DFT results

Within DFT-r2SCAN, chalcopyrite MgSiN2 (I-42d) is found to have a vibrational entropy (50 K) of 0.8 J/(mol K), a vibrational entropy (100 K) of 5.2 J/(mol K), a vibrational entropy (200 K) of 23.2 J/(mol K), a vibrational entropy (298 K) of 43.2 J/(mol K), a vibrational entropy (600 K) of 95.2 J/(mol K) and a vibrational entropy (1000 K) of 141.6 J/(mol K).
Within r2SCAN+rVV10, amorphous Hf0.73Ba0.27O0.709N0.681 (remark: a learned potential made the glass) is found to have a vibrational entropy at 300 K of 2.90 k_B per atom and a zero-point energy of 60.6 meV/atom.
intermetallic YbIn (Pm-3m, cubic) was studied in DFT-r2SCAN, where its vibrational entropy (50 K) equals 22.0 J/(mol K), its vibrational entropy (100 K) equals 49.0 J/(mol K), its vibrational entropy (200 K) equals 81.4 J/(mol K), its vibrational entropy (298 K) equals 100.8 J/(mol K), its vibrational entropy (600 K) equals 135.4 J/(mol K) and its vibrational entropy (1000 K) equals 160.8 J/(mol K).
La2AgPO2 (P63/mmc) was studied in r2SCAN, harmonic, where its ratio of the lowest phonon gap's upper edge to its lower (1 if there is no gap) by r2SCAN equals 1.05, its zero-point energy by r2SCAN equals 38.4 meV per atom and its vibrational entropy at 298 K by r2SCAN equals 185.4 J/(mol K).